Formula, Space group, System, Functional, Remark, Result
Rb3Li2NpCl9, "P-3m1, No. 164", -, r²SCAN+rVV10 shifted to the HSE06 gap, -, refractive index at 589 nm (E ⊥ c) 1.73; refractive index nc at 589 nm 1.75
C9H23N3Si, "P-1, No. 2", -, r²SCAN+rVV10 shifted to the HSE06 gap, -, refractive index at 589 nm at 53° to the c axis 1.61; 589 nm refractive index along an indicatrix axis inclined at 43° to b 1.62; refractive index at 589 nm at 47° to the c axis 1.63
Co2IO6, "P2/m, No. 10", -, r²SCAN+U shifted to the HSE06 gap, -, "real part of the refractive index for E ∥ b at 589 nm 2.00; RI at 589 nm (vibration direction 7° from a) 2.49; refractive index (589 nm, nearly ⊥ ab plane) 2.92"
PtICl3, "C2/m, No. 12", -, r²SCAN+rVV10 shifted to the HSE06 gap, -, refractive index at 589 nm at 7° to the c axis 2.94; index of refraction at 589 nm approximately perpendicular to the bc-plane 3.85; real part of the refractive index for E ∥ b at 589 nm 3.97
Sr4O(SeO3)Se2, "Pm, No. 6", -, r²SCAN shifted to the HSE06 gap, -, RI at 589 nm (vibration direction 41° from a) 2.11; refractive index at 589 nm at 23° to the c axis 2.15; real part of the refractive index for E ∥ b at 589 nm 2.21
SiP, "R-3m, No. 166", -, r²SCAN+rVV10 shifted to the HSE06 gap, -, refractive index at 589 nm (E ⊥ c) 3.39; refractive index nc at 589 nm 3.17
BiCuSe2, Pnma, -, r²SCAN shifted to the HSE06 gap + spin-orbit coupling, -, refractive index for 589 nm light polarised parallel to the a-axis 4.02; real part of the refractive index for E ∥ b at 589 nm 4.05; refractive index nc at 589 nm 4.06
Sr2NdPaS6, P21/c, -, r²SCAN+rVV10 shifted to the HSE06 gap, -, "RI at 589 nm (vibration direction 7° from a) 2.49; refractive index (589 nm, nearly ⊥ ab plane) 2.50; real part of the refractive index for E ∥ b at 589 nm 2.52"
Sm3AgSiS7, "P63, No. 173", -, r²SCAN shifted to the HSE06 gap, -, refractive index at 589 nm (E ⊥ c) 2.74; refractive index nc at 589 nm 2.69
Ba2Ni7F18, "P-1, No. 2", -, r²SCAN+U shifted to the HSE06 gap, -, 589 nm refractive index along an indicatrix axis inclined at 37° to b 1.56; refractive index at 589 nm at 60° to the c axis 1.57; RI at 589 nm (vibration direction 31° from a) 1.58
Ag2CuFeO4, "P2/m, No. 10", -, r²SCAN+U shifted to the HSE06 gap, -, RI at 589 nm (vibration direction 39° from a) 3.52; refractive index at 589 nm at 33° to the c axis 3.17; 589 nm refractive index along an indicatrix axis inclined at 36° to b 3.45
Mn2Am3Sb3O14, "R-3m, No. 166", -, r²SCAN+U shifted to the HSE06 gap, -, refractive index at 589 nm (E ⊥ c) 2.30; refractive index nc at 589 nm 2.15
Li2TlYBr6, "R3, No. 146", -, r²SCAN shifted to the HSE06 gap + spin-orbit coupling, -, refractive index at 589 nm (E ⊥ c) 2.00; refractive index nc at 589 nm 1.97
GdBiO2S, "P3m1, No. 156", -, r²SCAN shifted to the HSE06 gap, -, refractive index at 589 nm (E ⊥ c) 2.68; refractive index nc at 589 nm 2.75
CsZnNpSe3, "Cmcm, No. 63", -, r²SCAN+rVV10 shifted to the HSE06 gap, -, refractive index for 589 nm light polarised parallel to the a-axis 2.84; real part of the refractive index for E ∥ b at 589 nm 2.31; refractive index nc at 589 nm 2.57
KTlMgF4, I4mm, -, r²SCAN shifted to the HSE06 gap, -, refractive index at 589 nm (E ⊥ c) 1.68; refractive index nc at 589 nm 1.64
TlCaSeI, R3m, -, r²SCAN+rVV10 shifted to the HSE06 gap, -, refractive index at 589 nm (E ⊥ c) 2.48; refractive index nc at 589 nm 2.57
Ga4SiO8, "C2/m, No. 12", -, r²SCAN shifted to the HSE06 gap, -, RI at 589 nm (vibration direction 59° from a) 1.80; refractive index at 589 nm at 23° to the c axis 1.83; real part of the refractive index for E ∥ b at 589 nm 1.84
Cs3SiTe3, C2/m, -, r²SCAN+rVV10 shifted to the HSE06 gap, -, refractive index at 589 nm at 49° to the c axis 2.28; real part of the refractive index for E ∥ b at 589 nm 2.37; RI at 589 nm (vibration direction 24° from a) 2.37
TlMnGe2Cl8, P-1, -, r²SCAN+U+rVV10 shifted to the HSE06 gap, -, refractive index at 589 nm at 57° to the c axis 1.83; refractive index at 589 nm at 35° to the c axis 1.97; RI at 589 nm (vibration direction 34° from a) 2.04
AgTaWO6, "R3, No. 146", -, r²SCAN shifted to the HSE06 gap, -, refractive index at 589 nm (E ⊥ c) 2.43; refractive index nc at 589 nm 2.33
TiNbAl6, Cmme, at 8 GPa, LAK, doubtful, real refractive index (589 nm) 4.654
NaClO4·2H2O, "P-1, No. 2", -, r²SCAN+rVV10 shifted to the HSE06 gap, -, index of refraction at 589 nm approximately perpendicular to the bc-plane 1.49; 589 nm refractive index along an indicatrix axis inclined at 46° to b 1.50; refractive index at 589 nm at 20° to the c axis 1.51
Ag2SiS3, "Cmc21, No. 36", -, r²SCAN shifted to the HSE06 gap, -, refractive index for 589 nm light polarised parallel to the a-axis 2.57; real part of the refractive index for E ∥ b at 589 nm 2.58; refractive index nc at 589 nm 2.61
BaLa4Cu5O12, "P4/m, No. 83", -, r²SCAN shifted to the HSE06 gap, -, refractive index at 589 nm (E ⊥ c) 2.53; refractive index nc at 589 nm 2.84
Ca2PdSnO6, "P21/c, No. 14", -, r²SCAN shifted to the HSE06 gap, -, RI at 589 nm (vibration direction 18° from a) 2.57; refractive index at 589 nm at 17° to the c axis 2.59; real part of the refractive index for E ∥ b at 589 nm 2.60
GaCr2VO6, "R3, No. 146", -, r²SCAN+U shifted to the HSE06 gap, -, refractive index at 589 nm (E ⊥ c) 2.25; refractive index nc at 589 nm 2.23
V5O9, "P1, No. 1", -, r²SCAN+U shifted to the HSE06 gap, -, 589 nm refractive index along an indicatrix axis inclined at 42° to b 2.93; refractive index at 589 nm at 38° to the c axis 3.06; RI at 589 nm (vibration direction 53° from a) 3.95
CsIn2CrF6, Pnnm, -, r²SCAN+U shifted to the HSE06 gap, -, refractive index for 589 nm light polarised parallel to the a-axis 1.76; real part of the refractive index for E ∥ b at 589 nm 1.81; refractive index nc at 589 nm 1.82
RaPdCl5, "Immm, No. 71", -, r²SCAN+rVV10 shifted to the HSE06 gap, -, refractive index for 589 nm light polarised parallel to the a-axis 0.60; real part of the refractive index for E ∥ b at 589 nm 2.28; refractive index nc at 589 nm 2.16
C5HN7, "P21/c, No. 14", -, r²SCAN+rVV10 shifted to the HSE06 gap, -, "RI at 589 nm (vibration direction 5° from a) 1.61; refractive index (589 nm, nearly ⊥ ab plane) 1.95; real part of the refractive index for E ∥ b at 589 nm 2.21"
TlBa2FeO5, Cmc21, -, r²SCAN+U shifted to the HSE06 gap, -, refractive index for 589 nm light polarised parallel to the a-axis 2.25; real part of the refractive index for E ∥ b at 589 nm 2.19; refractive index nc at 589 nm 2.15